Computed values

Q: What does r²SCAN+rVV10 give for MnZr₃N₅ (P2₁/c, #14)?
A: The calculated electronic band gap is 1.31 eV.

Q: What does HSE06 + SOC give for conduction-band electrons in UTiNb₂O₁₀ (Fddd, #70) (remark: The electrons are so heavy that they may hop rather than move in bands, which the calculation assumes)?
A: The Seebeck coefficient at 600 K and a carrier concentration of 1e+18 cm⁻³ is -824 μV K⁻¹, the Seebeck coefficient at 600 K and a carrier concentration of 1e+19 cm⁻³ is -626 μV K⁻¹, the Seebeck coefficient at 600 K and a carrier concentration of 1e+20 cm⁻³ is -427 μV K⁻¹ and the Seebeck coefficient at 600 K and a carrier concentration of 1e+21 cm⁻³ is -226 μV K⁻¹.

Q: What does BEEF-vdW give for Ta₆C₅ (C2/m, #12) (+1% (001) biaxial strain)?
A: The DOS near E_F (about ±0.4 eV) is 0.329 states/eV per atom, the E_strained − E_unstrained is 3.766 meV per atom and the mean biaxial stress (tension positive) is 4.930 GPa.

Task: estimate the r2SCAN result for Ta2VFe5B2 (P4/mbm).
Answer: occupation n_2p per B atom 2.7 and boron 2p band centre (filled states only, Fermi level at zero) -4.45 eV

Q: What does r2SCAN give for NiRhGe (Pnma, #62)?
A: The principal component of the electric field gradient at the nickel site is 1.12 ×10²¹ V/m², the nickel electric field gradient (EFG) asymmetry parameter is 0.81, the abs(C_Q) for Ni is 4.40 MHz, the highest-frequency Ni NQR line is 2.43 MHz, the principal component of the electric field gradient at the rhodium site is -3.29 ×10²¹ V/m² and the rhodium electric field gradient (EFG) asymmetry parameter is 0.45.

Q: What does HSE06 give for La₄PtSe₂S (P2/m, #10)?
A: The calculated electronic band gap is 0.00 eV.

Task: estimate the r2SCAN result for KNa₄Cu₃Cl₁₂ (Im-3, #204).
Answer: nearest-neighbour Cu–Cl distance 2.25 Å, nearest-neighbour Na–Cl distance 2.75 Å and nearest-neighbour K–Cl distance 3.65 Å

Q: What does r2SCAN give for LaPd6In (P4/mmm)?
A: The occupation n_5s per In atom is 1.2, the indium 5s band centre (filled states only, Fermi level at zero) is -5.51 eV, the occupation n_5p per In atom is 1.8 and the indium 5p band centre (filled states only, Fermi level at zero) is -3.71 eV.